We ran drift-diffusion with HSE06 capture coefficients and radiative matrix elements, and fixed Auger coefficients on Ga<sub>23</sub>In<sub>13</sub>N<sub>36</sub>:Ba (6 nm thick) and found that its internal quantum efficiency at 1000 A/cm² is 26.2 %.